ordered BaTe<sub>0.5</sub>Se<sub>0.5</sub> (R-3m, #166) by r²SCAN+rVV10 => effective mass of holes in the a–b plane 0.71 m_e, hole effective mass along [001] 0.99 m_e